Computed values

[r2SCAN, under hydrostatic pressure] D019 Fe₃Ga: bulk modulus B under hydrostatic conditions = 152 GPa